Calculated properties

compound, symmetry, method, remark, result
Hg4S2SeTe, Cm, SG4, -, cell volume V 455.0 Å³; number of formula units Z 2
scandium indium nitride (Sc2InN3), "P-3m1, No. 164", GGA-PBEsol, -, unit cell volume 69.92 Å³; number of formula units Z 1
GeTi3O8, "P312, No. 149", PET-OMAD-S+D3(BJ) (machine-learned potential), -, unit cell volume 514.6 Å³; number of formula units Z 2; volume per atom 21.44 Å³
GeBN2Cl, "P2_1, No. 4", r2SCAN+rVV10, -, conventional cell volume (Z = 2) 151.1 Å³
BST50 (BaSrTi2O6), "I4mm, No. 107", GGA-PBEsol, -, unit cell volume (20 atoms) 245.7 Å³; volume per atom 12.29 Å³
Ruddlesden-Popper barium orthostannate, "I4/mmm, No. 139", r2SCAN meta-GGA, -, volume of the unit cell (14 atoms) 230.3 Å³; volume per atom 16.45 Å³
Pd5GaP, P4/mmm, GGA-PBEsol, -, unit cell volume 101.3 Å³; number of formula units Z 1
Sb2AsSe2, "C2/m, No. 12", HSE06+D3, -, unit cell volume (20 atoms) 519.5 Å³
intermetallic Ag7Al, "I4/mmm, No. 139", EAM (force field), -, conventional cell volume 271.8 Å³; number of atoms in the cell 16
bismuth titanium oxide (BiTiO3), "Ima2, No. 46", r2SCAN+U+rVV10, -, cell volume V 539.2 Å³; number of formula units Z 8
rubidium hexafluorotitanate (Rb2TiF6), "P-3m1, No. 164", r2SCAN+U+rVV10, -, volume of the conventional unit cell (Z = 1) 139.5 Å³
NaLi3SiO4, "I4_1/a, No. 88", r2SCAN meta-GGA, -, unit-cell volume (Z = 16) 1447 Å³
potassium zirconium phosphide (K7ZrP4), "Pmn2_1, No. 31", r2SCAN+rVV10, -, volume of the conventional unit cell 738.2 Å³; number of atoms in the cell 24
rock-salt titanium nitride, -, rev-vdW-DF2, -, unit cell volume (Z = 4) 75.72 Å³
ordered Si2.5Ge0.5C2, "I-4m2, No. 119", MS-B86bl, -, volume of the unit cell 240.9 Å³; number of atoms in the cell 20
Rh3ZnIn3, R-3m, r2SCAN meta-GGA, -, unit cell volume (hexagonal axes) 368.8 Å³; number of atoms in the cell 21
tantalum titanium vanadium silicide (TaTi3V4Si4), "I4mm, No. 107", GGA-PBEsol, -, cell volume V 341.3 Å³; number of atoms in the cell 24
iron tungsten oxide (Fe2WO6), "R3m, No. 160", r2SCAN+U, -, "unit cell volume (hexagonal axes, 54 atoms) 744.7 Å³; volume per atom 13.79 Å³"
VPd2Al, Fm-3m, SCAN+rVV10, not the ground state, volume of the unit cell (Z = 4) 229.4 Å³
Sn4SSeTe2, "Pmm2, No. 25", PET-MAD-S 1.6 (machine-learned potential), -, volume of the unit cell 238.7 Å³; number of atoms in the cell 8
HfMoN2O2, "C2/m, No. 12", r2SCAN meta-GGA, -, unit cell volume 331.4 Å³; number of atoms in the cell 24; volume per atom 13.81 Å³
gadolinium scandium sulfide (GdScS3), "Pnma, No. 62", PBE+U, -, unit cell volume 435.6 Å³; number of atoms in the cell 20; volume per atom 21.78 Å³
covellite copper(II) sulfide, "P6_3/mmc, No. 194", GGA-PBEsol, -, cell volume 195.8 Å³; number of formula units Z 6; volume per atom 16.32 Å³
Sr5La2Mn2O10, Pm, r2SCAN+U, -, volume of the unit cell 310.1 Å³; number of formula units Z 1; volume per atom 16.32 Å³